Computed values

At the PET-MAD-S 1.6 (machine-learned potential) level, HfPdSi (Pnma) (+3% biaxial strain in the (001) plane) shows a strain energy E$_s$ of 25.77 meV/atom and a direction-averaged in-plane stress σ$_{ip}$ (positive for tension) of 8.304 GPa.
At the optPBE-vdW level, NbAlO$_4$ (P2$_1$2$_1$2, orthorhombic) (+0.5% biaxial strain in the (100) plane) shows a strain energy E$_s$ of 0.470 meV/atom and a direction-averaged in-plane stress σ$_{ip}$ (positive for tension) of 1.681 GPa.
At the rev-vdW-DF2 level, Mg2CdGeS4 (Cm) (+3% biaxial strain in the (001) plane, other dimensions held) shows a strain energy E$_s$ of 16.06 meV/atom and a direction-averaged in-plane stress σ$_{ip}$ (positive for tension) of 4.261 GPa.
At the PBEsol level, PbCsBr$_3$ (P4/mbm, tetragonal) (-3% uniaxial strain along [100], other dimensions held) shows a strain energy E$_s$ of 3.070 meV/atom and an axial stress under uniaxial loading (tensile positive) of -0.818 GPa.
At the r2SCAN level, GeSi$_2$C$_3$ (Cm, monoclinic) (+1% biaxial strain in the (001) plane) shows a strain energy E$_s$ of 3.183 meV/atom and a direction-averaged in-plane stress σ$_{ip}$ (positive for tension) of 4.529 GPa.
According to GAM, Al$_2$Ru (I4/mmm, tetragonal) (-2.25% uniaxial strain along [110]) has a strain energy E$_s$ of 8.300 meV/atom and an axial stress under uniaxial loading (tensile positive) of -8.138 GPa.
According to SevenNet-0 (machine-learned potential), In$_5$NP$_4$ (R3m, rhombohedral) (-1.5% uniaxial strain along [0001]) has a strain energy E$_s$ of 1.447 meV/atom and an axial stress under uniaxial loading (tensile positive) of -1.306 GPa.
At the LDA level, GaGeP (P3m1, trigonal) (+4.5% shear strain between [0001] and [11-20]) shows a strain energy E$_s$ of 6.436 meV/atom and a shear component of the stress tensor of 2.241 GPa.
At the PBEsol level, SnCa$_2$Te$_3$ (Immm, orthorhombic) (+2% uniaxial strain along [010], other dimensions held) shows a strain energy E$_s$ of 3.884 meV/atom and an axial stress under uniaxial loading (tensile positive) of 1.896 GPa.
At the r2SCAN+SOC level, MgSr$_2$Sb$_2$ (Cmc2$_1$, orthorhombic) (-2.4% uniaxial strain along [001]) shows a strain energy E$_s$ of 1.672 meV/atom and an axial stress under uniaxial loading (tensile positive) of -0.631 GPa.
At the HSE06 level, InSb (Pmna, orthorhombic) (-1.5% uniaxial strain along [001]) (remark: doubtful) shows a strain energy E$_s$ of 1.476 meV/atom.
At the PET-OMat-S (machine-learned potential) level, CdCaPH (P6$_3$mc, hexagonal) (-2% biaxial strain in the (0001) plane) shows a strain energy E$_s$ of 5.175 meV/atom and a direction-averaged in-plane stress σ$_{ip}$ (positive for tension) of -2.188 GPa.